DFT (r2SCAN) predicts that intermetallic Co3Al (Fm-3m) has a magnetization M of 1.22 Bohr magnetons per atom. DD-RSH-CAM gives interstitial Cr in ZnTe (F-43m) a (2+/+) charge transition level above the VBM of 0.47 eV and a (2+/+) charge transition level below the CBM of 2.34 eV. WC predicts that PbH3BrClF (Pnma) (at 2 GPa) has an orientationally averaged effective hole mass (harmonic average) of 2.242 m0. PBEsol+D3 gives Cu2SiS3 (Cmc2_1) an average volume per atom of 16.8 Å^3/atom. r2SCAN+U gives plutonium hafnium oxide (PuHfO3) (Pnma) an average QTAIM charge of Pu of 1.65 e, an average QTAIM charge of Hf of 2.60 e and an average QTAIM charge of O of -1.42 e. r2SCAN+rVV10 predicts that barium manganese aluminum sulfide (Ba2MnAlS5) (Cmc2_1) has an average QTAIM charge of Ba of 1.48 e, an average QTAIM charge of Mn of 1.34 e, an average QTAIM charge of Al of 2.33 e and an average QTAIM charge of S of -1.33 e. r2SCAN shifted to the HSE06 gap predicts that SnZn3S2F6 (P-3m1) has a real part of the refractive index at 589 nm with the electric field perpendicular to c of 1.88 and an index of refraction for c-polarized light (589 nm) of 1.82. r2SCAN+rVV10 gives potassium protactinium uranium telluride (K2Pa2UTe6) (C2/m) a per-atom electron population of the occupied U(5f) states of 3.1, a centre of gravity of the occupied U 5f states with respect to the Fermi energy of -0.88 eV, a per-atom electron population of the occupied Te(5s) states of 1.7, a centre of gravity of the occupied Te 5s states with respect to the Fermi energy of -11.40 eV, a per-atom electron population of the occupied Te(5p) states of 4.5 and a centre of gravity of the occupied Te 5p states with respect to the Fermi energy of -3.02 eV.